Simulation summary

| Compound | Space group | Theory | Remark | Result |
|---|---|---|---|---|
| rhombohedral Pt3Se2 | R32 | r²SCAN | - | cell volume V (hexagonal axes) 282.3 Å³; number of formula units Z 3 |
| tetragonal MgAg2Sn | P4/mmm | LDA | - | cell volume V (4 atoms) 72.75 Å³ |
| monoclinic CsAlS2 | C2/c | r²SCAN | doubtful: two programs disagree under PBEsol | conventional cell volume (16 atoms) 501.1 Å³ |
| orthorhombic CrMo2Co6Zn3 | Cmmm | GGA-PBEsol | - | unit cell volume (24 atoms) 278.2 Å³ |
| cubic V3SbRh12 | Im-3m | r²SCAN | - | unit cell volume (32 atoms) 444.8 Å³; volume per atom 13.90 Å³ |
| monoclinic AlIn2GaPAs3 | Cm | GGA-PBEsol | - | cell volume V 791.3 Å³; number of atoms in the cell 32 |
| orthorhombic Nb2O5 | Pmmn | GGA-PBEsol | - | unit cell volume (Z = 2) 194.1 Å³; volume per atom 13.87 Å³ |
| A15 Cr3Ru | Pm-3n | GGA-PBEsol | - | unit cell volume (Z = 2) 95.65 Å³ |
| HfTaB4 | Pmmm | GGA-PBEsol | - | cell volume (6 atoms) 56.12 Å³ |
| fluorite-type MgF2 | Fm-3m | r²SCAN | - | unit cell volume 117.9 Å³; number of formula units Z 4 |
| KLiSbNbO6 | R3 | r²SCAN | - | cell volume (hexagonal axes, 30 atoms) 358.8 Å³; volume per atom 11.96 Å³ |
| trigonal Ga2NSb | P3m1 | revPBE+D3(BJ) | - | unit-cell volume 75.86 Å³; number of formula units Z 1 |
| monoclinic CaBe2As2 | C2/m | PBE+D3 | - | unit cell volume (10 atoms) 172.9 Å³ |
| InGaTe3 | P63/mmc | PET-OMat-S (machine-learned potential) | - | cell volume 332.2 Å³; number of atoms in the cell 10 |
| cubic Cd3SnSe4 | Pm-3m | LDA | - | unit-cell volume (Z = 1) 178.4 Å³ |
| Pt2Hg2O7 | Fd-3m | PET-OMAD-S (machine-learned potential) | - | unit cell volume (Z = 8) 1047 Å³; volume per atom 11.90 Å³ |
| SmHg | Pm-3m | GGA-PBE | - | unit cell volume 54.54 Å³; number of formula units Z 1 |
| MgZnSn2As4 | I-4 | GGA-PBEsol | - | conventional cell volume 419.8 Å³; number of formula units Z 2 |
| CaCu5-type LaCo5 | P6/mmm | SevenNet-0 (machine-learned potential) | - | volume of the unit cell 87.18 Å³; number of atoms in the cell 6 |
| monoclinic K3Ta2AsSe11 | Cc | PBE+D3 | - | unit cell volume (Z = 4) 1829 Å³; volume per atom 26.89 Å³ |
| Sc4In2AlN7 | R3m | PET-MAD-S 1.6+D3(BJ) (machine-learned potential) | - | cell volume V (hexagonal axes) 465.1 Å³; number of formula units Z 3 |
| δ′-NbN | P63/mmc | MACE-MPA-0 (machine-learned potential) | - | unit cell volume (Z = 2) 43.48 Å³ |
| tetragonal Sr2Ir2AlSi | P4mm | TM | - | unit cell volume 137.7 Å³; number of atoms in the cell 6 |
| tetragonal RbBrCl4 | I4/mcm | GGA-PBE | - | cell volume 848.9 Å³; number of formula units Z 4 |
| hexagonal LuOsPd | P63/mmc | r²SCAN | - | unit cell volume 103.5 Å³; number of atoms in the cell 6 |
| NbNiGe2Si2 | F222 | GGA-PBE | - | conventional cell volume 358.4 Å³; number of atoms in the cell 24; volume per atom 14.93 Å³ |
| VOF | P42/m | r²SCAN+U | - | unit cell volume (Z = 4) 130.9 Å³ |
| Mg3Ir2Ag | P4/mmm | PET-OMat-S (machine-learned potential) | - | conventional cell volume 96.78 Å³; number of atoms in the cell 6; volume per atom 16.13 Å³ |
| ZrOsCoGa | F-43m | SCAN | - | volume of the conventional unit cell (Z = 4) 232.2 Å³ |
| orthorhombic TaMoPt4 | Pmmm | PET-MAD-S 1.6 (machine-learned potential) | - | unit cell volume (Z = 1) 92.94 Å³ |
| 3R-WS2 | R3m | GFN1-xTB (tight binding) | - | unit cell volume (hexagonal axes) 152.5 Å³; number of formula units Z 3; volume per atom 16.94 Å³ |
| ZnGeO3 ilmenite | - | rMS-RPBEl | - | conventional cell volume (hexagonal axes) 306.6 Å³; number of formula units Z 6 |